DFT results

| Crystal | Space group | Theory | Result |
|---|---|---|---|
| NiZn3Zr4 | P4/mmm, #123 | r²SCAN | unit-cell volume 143.0 Å³; number of formula units Z 1 |
| NiSi4Ti | P4/mmm, #123 | r²SCAN | conventional cell volume (Z = 1) 87.39 Å³ |
| Al2Ba2MoO9Sr | P-3m1, #164 | rMS-RPBEl | unit cell volume (15 atoms) 185.1 Å³ |
| Hf2Mn3Nb | P4/mmm, #123 | GGA-PBEsol | conventional cell volume (Z = 1) 88.69 Å³ |
| CrMo3N4 | P-6m2, #187 | SevenNet-0 (machine-learned potential) | volume of the unit cell 79.91 Å³; number of formula units Z 1 |
| α-O4TeV | P21/c, #14 | MACE-MPA-0 (machine-learned potential) | unit-cell volume 321.3 Å³; number of formula units Z 4 |
| Ag4Al | Immm, #71 | optPBE-vdW | unit cell volume (Z = 2) 175.4 Å³; volume per atom 17.54 Å³ |
| Cs2NaInCl6 | Fm-3m | PET-MAD-S 1.6 (machine-learned potential) | volume of the conventional unit cell 1178 Å³; number of atoms in the cell 40; volume per atom 29.45 Å³ |
| AlFe2Hf | P4/mmm, #123 | r²SCAN | unit cell volume 57.40 Å³; number of formula units Z 1 |
| GePt4Si3 | R3m, #160 | GGA-PBEsol | conventional cell volume (hexagonal axes) 360.2 Å³; number of formula units Z 3; volume per atom 15.01 Å³ |
| AsCdGeP | I212121, #24 | r²SCAN+rVV10 | conventional cell volume (16 atoms) 376.3 Å³ |
| BiO12P3Pb3 | Cc, #9 | rev-vdW-DF2 | volume of the unit cell (76 atoms) 1135 Å³ |
| TiOsIrAl | F-43m | WC | cell volume V 223.1 Å³; number of atoms in the cell 16; volume per atom 13.94 Å³ |
| ZnSiO3 (zinc metasilicate) | Ibam, #72 | GGA-PBE | conventional cell volume 288.6 Å³; number of formula units Z 4; volume per atom 14.43 Å³ |
| Ag3As2O8Sc | C2/m, #12 | vdW-DF-cx | cell volume (28 atoms) 372.4 Å³ |
| AlMgSi2Y | P3m1, #156 | vdW-DF3-opt1 | unit cell volume 105.0 Å³; number of formula units Z 1; volume per atom 21.00 Å³ |
| 2H-copper indium oxide | P63/mmc, #194 | PET-OMAD-S (machine-learned potential) | volume of the unit cell 109.2 Å³; number of formula units Z 2; volume per atom 13.65 Å³ |
| monoclinic Ba2BiO6Ta | - | GGA-PBEsol | conventional cell volume (Z = 2) 310.7 Å³ |
| CoOSeSr | R3m, #160 | r²SCAN+rVV10 | unit-cell volume (hexagonal axes, 12 atoms) 240.7 Å³ |
| TiP-type zirconium monophosphide | - | r²SCAN | cell volume 149.8 Å³; number of formula units Z 4; volume per atom 18.72 Å³ |
| wolframite indium orthotantalate | P2/c, #13 | r²SCAN | volume of the unit cell 145.1 Å³; number of atoms in the cell 12 |
| SSc2 | P4/nmm, #129 | AM05 | unit cell volume (Z = 2) 120.3 Å³ |
| HfScSi4 | Amm2, #38 | r²SCAN | unit cell volume 197.6 Å³; number of formula units Z 2 |
| Mg8S6TeSe | I-42m | HSE | volume of the unit cell 776.0 Å³; number of formula units Z 2 |